Calculated properties

matlockite-type BaFCl, shear strain of +1.2% between the [001] and [110] directions by HSE12s => lowest optical phonon at the zone centre (negative if imaginary) 81.64 cm⁻¹
MgHgZn2Te4 (space group P3m1), (0001)-plane biaxial strain: -3% by PET-OMat-S (machine-learned potential) => lowest optical phonon at the zone centre (negative if imaginary) 15.74 cm⁻¹